Simulation summary

r²SCAN+rVV10 gives Pb(001) on Ta-ended TaB2(0001) (aluminium diboride structure) a work of separation of 2.51 J/m², a work of adhesion (at most twice the metal's surface energy) of 0.93 J/m², a contact angle of 0 degrees and a spacing of 2.41 Å.
r²SCAN+U predicts that orthorhombic CuNiPdO$_4$ in Imma, #74 has a mean Bader basin volume (Cu) of 11.5 Å³, a mean Bader basin volume (Ni) of 8.4 Å³, a mean Bader basin volume (Pd) of 10.7 Å³ and a mean Bader basin volume (O) of 11.1 Å³.
r²SCAN shifted to the HSE06 gap predicts that monoclinic Rb$_4$CuF$_7$ in C2/m, #12 has a theoretical onset above band gap of 0.02 eV, an onset of direct absorption at 10 per μm of 3.64 eV, a direct absorption at 589 nm of 0.00 per μm and an efficiency of an ideal solar cell 0.5 μm thick by direct absorption of 9.7 %.
r2SCAN meta-GGA predicts that orthorhombic YMgO(BO$_3$) in Pnma, #62 has a highest polar longitudinal frequency of 1376 cm-1.
r2SCAN meta-GGA gives tetragonal Mg$_2$RhSi$_2$ in P4/mbm, #127 a mean Bader basin volume (Mg) of 5.9 Å³, a mean Bader basin volume (Rh) of 24.8 Å³ and a mean Bader basin volume (Si) of 22.0 Å³.
r2SCAN meta-GGA predicts that orthorhombic ScMnGa$_2$ in Cmcm, #63 has a magnetic moment of 0.8 μB/atom.
DFT-LDA gives montroydite (mercury(II) oxide) in Pnma, #62 a theoretical smallest direct gap of 1.479 eV.
r²SCAN + SOC gives electrons in the conduction band of monoclinic ordered RuSb$_{0.5}$As$_{1.5}$ in Pm, #6 (remark: The undoped crystal's own electrons and holes change the coefficient by 10 μV/K or more up to 10¹⁸ per cm³ at 300 K, up to 10¹⁹ at 600 K and up to 10²⁰ at 900 K, and the second set's often at heavier doping and lower temperature too. Those values, of which some even have their sign reversed, hang on the gap, and on giving electrons and holes the same relaxation time. r2SCAN usually makes a gap too narrow. HSE06 gives these bands a gap of 0.64 eV) a highest power factor over relaxation time (300 K) of 12 ×10¹⁰ W/(m K² s), a highest power factor over relaxation time (600 K) of 38 ×10¹⁰ W/(m K² s) and a highest power factor over relaxation time (900 K) of 66 ×10¹⁰ W/(m K² s).
r2SCAN meta-GGA predicts that monoclinic Pd$_8$Se$_2$S in C2/m, #12 has a states at the Fermi level of 0.50 per eV per atom.
r2SCAN meta-GGA gives a (10$\bar{1}$1) slab of hexagonal Sc$_2$InSe in P6$_3$/mmc, #194 (terminated by a half layer of Se, with In beneath) a surface energy of 0.8 J/m2.
r2SCAN meta-GGA gives tetragonal Ta$_2$VFe in P4/mmm, #123 (remark: doubtful) a formation energy of -0.1 eV/atom.
GW (G₀W₀@HSE06) predicts that orthorhombic Cs$_2$Au$_2$SnS$_4$ in Fddd, #70 (start: HSE06) has a theoretical band gap of 3.8 eV.
r2SCAN meta-GGA gives monoclinic BaSn(PO$_4$)$_2$ in C2/m, #12 an electronic permittivity by r2SCAN of 2.78.
DFT (PBEsol) gives tetragonal ordered BeCd$_{0.5}$Hg$_{0.5}$Te$_2$ in I$\bar{4}$, #82 a formation energy of -0.3 eV/atom.
NEVPT2 gives Zn3BeO4 in I-42m an energy of Co²⁺'s ⁴T1(F) band of 0.892 eV and an energy of Co²⁺'s ⁴T1(P) band of 2.44 eV.
r²SCAN+U predicts that LiCrV(P2O7)2 in P1 has an energy above hull of 7 meV/atom and a density of 3.03 g/cm³.
DD-RSH-CAM predicts that antisite Se on the Hg sublattice in orthorhombic ordered Hg$_{0.25}$Zn$_{0.75}$Se in Pmn2$_1$, #31 (remark: further charges may be stable) has a transition level above valence band (+2/+1) of 0.22 eV, a transition level below conduction band (+2/+1) of 1.98 eV, a transition level above valence band (+1/0) of 0.51 eV, a transition level below conduction band (+1/0) of 1.68 eV, a transition level above valence band (0/-2) of 1.82 eV and a transition level below conduction band (0/-2) of 0.38 eV.
r2SCAN meta-GGA gives hexagonal Y$_2$CuAs$_2$ in P6$_3$/mmc, #194 a mean interband ε2 from 800 to 2500 nm of 6.2.
r²SCAN + SOC predicts that monoclinic C$_8$H$_6$CrO$_3$ in P2$_1$/c, #14 has a valence spin splitting of 0.00 meV, a valence spin splitting coefficient α of 0.00 eV Å, a conduction spin splitting of 0.00 meV and a conduction spin splitting coefficient α of 0.00 eV Å.
r2SCAN meta-GGA gives orthorhombic Zn$_6$GaAl$_5$ in Cmmm, #65 a width of hyperbolic range of 0.00 eV and a mean interband ε2 from 800 to 2500 nm of 22.
r²SCAN with HSE06 band edges predicts that a vacant Ti site in tetragonal PTO in P4mm, #99 (under the most favorable growth conditions for the defect) has a formation energy with Fermi level at valence band top (charge +1) of 4.68 eV, a formation energy with Fermi level at valence band top (charge 0) of 4.91 eV, a formation energy with Fermi level at valence band top (charge -1) of 5.31 eV and a formation energy with Fermi level at valence band top (charge -4) of 6.97 eV.
r2SCAN meta-GGA predicts that orthorhombic NdZn$_3$ in Pnma, #62 has a resistivity times mean free path along worst axis of 19.0 ×10⁻¹⁶ Ω m².
r²SCAN+rVV10 gives tetragonal BaHfN$_2$ (001) with a cubic ScAl$_3$ (100) overlayer (remark: this method failed a lab check: work of separation) a work of separation of 1.37 J/m².
HSE06 + SOC predicts that GaAl3Sb4 in P-43m has a undoped conductivity over relaxation time (600 K) of 0.00049 ×10¹⁸ per Ω m s and a undoped conductivity over relaxation time (900 K) of 0.016 ×10¹⁸ per Ω m s.